Computed values

Q: What does r2SCAN+rVV10 give for KTlGeSeS2 (P-1, triclinic)?
A: The field gradient Vzz (K) is 1.49 ×10²¹ V/m², the field gradient's asymmetry (K) is 0.10, the quadrupole coupling size (K) is 2.18 MHz, the highest NQR line (K) is 1.09 MHz, the field gradient Vzz (Tl) is -11.2 ×10²¹ V/m² and the field gradient's asymmetry (Tl) is 0.32.

Q: What does r2SCAN+rVV10 give for Co(IO3)2·4H2O (P2_1/c, monoclinic)?
A: The field gradient Vzz (Co) is -10.0 ×10²¹ V/m², the field gradient's asymmetry (Co) is 0.43, the quadrupole coupling size (Co) is 102 MHz, the highest NQR line (Co) is 21.4 MHz, the field gradient Vzz (I) is -55.2 ×10²¹ V/m² and the field gradient's asymmetry (I) is 0.10.

Task: estimate the r2SCAN meta-GGA result for SrRhCuIn (R3m, rhombohedral).
Answer: field gradient Vzz (Sr) -8.32 ×10²¹ V/m², field gradient's asymmetry (Sr) 0.00, quadrupole coupling size (Sr) 61.4 MHz, highest NQR line (Sr) 10.2 MHz, field gradient Vzz (Rh) 6.61 ×10²¹ V/m² and field gradient's asymmetry (Rh) 0.00

Q: What does r2SCAN meta-GGA give for Y2PdGa2 (P4/mbm, tetragonal)?
A: The field gradient Vzz (Y) is -5.96 ×10²¹ V/m², the field gradient's asymmetry (Y) is 0.74, the field gradient Vzz (Pd) is 7.34 ×10²¹ V/m², the field gradient's asymmetry (Pd) is 0.00, the quadrupole coupling size (Pd) is 117 MHz and the highest NQR line (Pd) is 35.1 MHz.

Q: What does r2SCAN meta-GGA give for Mg3Pd2In4 (C2/m, monoclinic)?
A: The field gradient Vzz (Pd) is 2.36 ×10²¹ V/m², the field gradient's asymmetry (Pd) is 0.26, the quadrupole coupling size (Pd) is 37.7 MHz and the highest NQR line (Pd) is 11.2 MHz.

Q: What does r2SCAN+rVV10 give for Ba2C2At (C2/c, monoclinic)?
A: The field gradient Vzz (At) is 9.81 ×10²¹ V/m² and the field gradient's asymmetry (At) is 0.69.

Q: What does r2SCAN+rVV10 give for RbAl(NH2)4 (P4/n, tetragonal)?
A: The field gradient Vzz (Rb) is 2.01 ×10²¹ V/m², the field gradient's asymmetry (Rb) is 0.00, the quadrupole coupling size (Rb) is 6.48 MHz, the highest NQR line (Rb) is 3.24 MHz, the field gradient Vzz (Al) is -0.77 ×10²¹ V/m² and the field gradient's asymmetry (Al) is 0.00.

Q: What does r2SCAN meta-GGA give for Sr4InSi3 (Pmm2, orthorhombic)?
A: The field gradient Vzz (In) is -4.24 ×10²¹ V/m², the field gradient's asymmetry (In) is 0.04, the quadrupole coupling size (In) is 79.2 MHz and the highest NQR line (In) is 13.2 MHz.

Q: What does r2SCAN+rVV10 give for Tl2CdSnS4 (I-42m)?
A: The field gradient Vzz (S) is 11.0 ×10²¹ V/m², the field gradient's asymmetry (S) is 0.51, the quadrupole coupling size (S) is 18.4 MHz and the highest NQR line (S) is 9.60 MHz.

Q: What does r2SCAN meta-GGA give for Pt9Si2Sb (P4/mmm)?
A: The field gradient Vzz (Si) is -0.56 ×10²¹ V/m², the field gradient's asymmetry (Si) is 0.00, the field gradient Vzz (Sb) is 6.11 ×10²¹ V/m², the field gradient's asymmetry (Sb) is 0.00, the quadrupole coupling size (Sb) is 80.3 MHz and the highest NQR line (Sb) is 24.1 MHz.

Task: estimate the r2SCAN meta-GGA result for Sr2Rh5Sn4 (Fmmm, orthorhombic).
Answer: field gradient Vzz (Sr) 4.00 ×10²¹ V/m², field gradient's asymmetry (Sr) 0.78, quadrupole coupling size (Sr) 29.5 MHz, highest NQR line (Sr) 4.66 MHz, field gradient Vzz (Sn) -17.9 ×10²¹ V/m² and field gradient's asymmetry (Sn) 0.62

Q: What does r2SCAN meta-GGA give for Zn15Ga (P-6m2)?
A: The field gradient Vzz (Ga) is 8.33 ×10²¹ V/m², the field gradient's asymmetry (Ga) is 0.00, the quadrupole coupling size (Ga) is 34.4 MHz and the highest NQR line (Ga) is 17.2 MHz.

Task: estimate the r2SCAN meta-GGA result for Ca2RhPtP2 (Pmc2_1, orthorhombic).
Answer: field gradient Vzz (Rh) 7.37 ×10²¹ V/m² and field gradient's asymmetry (Rh) 0.96

Task: estimate the r2SCAN meta-GGA result for Ra2ZrSnO6 (Fm-3m, cubic).
Answer: field gradient Vzz (Ra) 0.00 ×10²¹ V/m², field gradient Vzz (Zr) 0.00 ×10²¹ V/m², field gradient Vzz (Sn) 0.00 ×10²¹ V/m², field gradient Vzz (O) 5.82 ×10²¹ V/m², field gradient's asymmetry (O) 0.00 and quadrupole coupling size (O) 3.60 MHz

Task: estimate the r2SCAN meta-GGA result for ZrCu2P2 (Cmcm, orthorhombic).
Answer: field gradient Vzz (Zr) -0.39 ×10²¹ V/m², field gradient's asymmetry (Zr) 0.31, quadrupole coupling size (Zr) 1.68 MHz and highest NQR line (Zr) 0.495 MHz

Task: estimate the r2SCAN meta-GGA result for ZrNiRuZn (Pmmm, orthorhombic).
Answer: field gradient Vzz (Zr) -2.34 ×10²¹ V/m², field gradient's asymmetry (Zr) 0.68, quadrupole coupling size (Zr) 9.95 MHz, highest NQR line (Zr) 2.78 MHz, field gradient Vzz (Ni) 3.00 ×10²¹ V/m² and field gradient's asymmetry (Ni) 0.80

Task: estimate the r2SCAN+rVV10 result for C32H32ClN4O4Ru2 (I-4, tetragonal).
Answer: field gradient Vzz (N) 3.77 ×10²¹ V/m², field gradient's asymmetry (N) 0.19, quadrupole coupling size (N) 1.86 MHz, highest NQR line (N) 1.49 MHz, field gradient Vzz (Ru) -14.3 ×10²¹ V/m² and field gradient's asymmetry (Ru) 0.21

Q: What does r2SCAN meta-GGA give for CaScMg2 (P4/mmm, tetragonal)?
A: The field gradient Vzz (Ca) is -1.14 ×10²¹ V/m², the field gradient's asymmetry (Ca) is 0.00, the quadrupole coupling size (Ca) is 1.13 MHz, the highest NQR line (Ca) is 0.241 MHz, the field gradient Vzz (Sc) is 2.05 ×10²¹ V/m² and the field gradient's asymmetry (Sc) is 0.00.

Q: What does r2SCAN+rVV10 give for Rb2MgGaSb2 (Ibam, orthorhombic)?
A: The field gradient Vzz (Rb) is 0.88 ×10²¹ V/m², the field gradient's asymmetry (Rb) is 0.19, the quadrupole coupling size (Rb) is 2.85 MHz, the highest NQR line (Rb) is 1.44 MHz, the field gradient Vzz (Mg) is 0.20 ×10²¹ V/m² and the field gradient's asymmetry (Mg) is 0.98.

Task: estimate the r2SCAN meta-GGA result for SrNi4Ga6 (P-6m2, hexagonal).
Answer: field gradient Vzz (Sr) -3.44 ×10²¹ V/m², field gradient's asymmetry (Sr) 0.00, quadrupole coupling size (Sr) 25.4 MHz and highest NQR line (Sr) 4.23 MHz

Q: What does r2SCAN+rVV10 give for BaLaPd2Sb2 (P-3m1, trigonal)?
A: The field gradient Vzz (Ba) is -5.21 ×10²¹ V/m², the field gradient's asymmetry (Ba) is 0.00, the quadrupole coupling size (Ba) is 29.8 MHz, the highest NQR line (Ba) is 14.9 MHz, the field gradient Vzz (La) is -0.91 ×10²¹ V/m² and the field gradient's asymmetry (La) is 0.00.

Q: What does r2SCAN meta-GGA give for CsHgPO4 (Pnma, orthorhombic)?
A: The field gradient Vzz (Cs) is 2.54 ×10²¹ V/m², the field gradient's asymmetry (Cs) is 0.02, the quadrupole coupling size (Cs) is 0.211 MHz, the highest NQR line (Cs) is 0.045 MHz, the field gradient Vzz (P) is -3.06 ×10²¹ V/m² and the field gradient's asymmetry (P) is 0.82.

Task: estimate the r2SCAN meta-GGA result for Al3BC3 (P6_3/mmc, hexagonal).
Answer: field gradient Vzz (B) -4.25 ×10²¹ V/m², field gradient's asymmetry (B) 0.00, quadrupole coupling size (B) 4.17 MHz and highest NQR line (B) 2.08 MHz

Q: What does r2SCAN meta-GGA give for BaSrSn (Pnma, orthorhombic)?
A: The field gradient Vzz (Ba) is 4.52 ×10²¹ V/m², the field gradient's asymmetry (Ba) is 0.60, the quadrupole coupling size (Ba) is 25.8 MHz, the highest NQR line (Ba) is 13.6 MHz, the field gradient Vzz (Sr) is 2.10 ×10²¹ V/m² and the field gradient's asymmetry (Sr) is 0.25.

Q: What does r2SCAN+rVV10 give for Ta3SeI3Br4 (P3m1, trigonal)?
A: The field gradient Vzz (I) is -30.5 ×10²¹ V/m², the field gradient's asymmetry (I) is 0.84, the quadrupole coupling size (I) is 508 MHz and the highest NQR line (I) is 138 MHz.

Task: estimate the r2SCAN+rVV10 result for Fr2AgNbS4 (Fddd).
Answer: field gradient Vzz (Fr) 4.35 ×10²¹ V/m², field gradient's asymmetry (Fr) 0.53, field gradient Vzz (Ag) -4.98 ×10²¹ V/m², field gradient's asymmetry (Ag) 0.18, field gradient Vzz (Nb) -1.05 ×10²¹ V/m² and field gradient's asymmetry (Nb) 0.13

Task: estimate the r2SCAN meta-GGA result for Zr4RhBi2 (I4/mcm, tetragonal).
Answer: field gradient Vzz (Zr) 5.78 ×10²¹ V/m², field gradient's asymmetry (Zr) 0.01, quadrupole coupling size (Zr) 24.6 MHz, highest NQR line (Zr) 7.38 MHz, field gradient Vzz (Rh) -0.60 ×10²¹ V/m² and field gradient's asymmetry (Rh) 0.00

Task: estimate the r2SCAN meta-GGA result for CrRuRh2 (I4/mmm, tetragonal).
Answer: field gradient Vzz (Cr) -0.14 ×10²¹ V/m², field gradient's asymmetry (Cr) 0.00, quadrupole coupling size (Cr) 0.496 MHz, highest NQR line (Cr) 0.248 MHz, field gradient Vzz (Ru) -0.44 ×10²¹ V/m² and field gradient's asymmetry (Ru) 0.00

Q: What does r2SCAN+rVV10 give for Fr2KLuCl6 (Fm-3m, cubic)?
A: The field gradient Vzz (Fr) is 0.00 ×10²¹ V/m², the field gradient Vzz (K) is 0.00 ×10²¹ V/m², the field gradient Vzz (Lu) is 0.00 ×10²¹ V/m², the field gradient Vzz (Cl) is 3.13 ×10²¹ V/m², the field gradient's asymmetry (Cl) is 0.00 and the quadrupole coupling size (Cl) is 6.18 MHz.

Task: estimate the r2SCAN+rVV10 result for LiAlBr4 (lithium tetrabromoaluminate) (I-4, tetragonal).
Answer: field gradient Vzz (Li) -0.007 ×10²¹ V/m², field gradient's asymmetry (Li) 0.00, quadrupole coupling size (Li) 0.0072 MHz, highest NQR line (Li) 0.0036 MHz, field gradient Vzz (Al) 0.084 ×10²¹ V/m² and field gradient's asymmetry (Al) 0.00

Q: What does r2SCAN meta-GGA give for BaNi2Si2 (Cmcm, orthorhombic)?
A: The field gradient Vzz (Ba) is -13.7 ×10²¹ V/m², the field gradient's asymmetry (Ba) is 0.86, the quadrupole coupling size (Ba) is 78.3 MHz, the highest NQR line (Ba) is 43.7 MHz, the field gradient Vzz (Ni) is 2.67 ×10²¹ V/m² and the field gradient's asymmetry (Ni) is 0.20.

Q: What does r2SCAN meta-GGA give for Na2ZnPH (P21/m)?
A: The field gradient Vzz (H) is 0.49 ×10²¹ V/m², the field gradient's asymmetry (H) is 0.08, the quadrupole coupling size (H) is 0.034 MHz and the highest NQR line (H) is 0.026 MHz.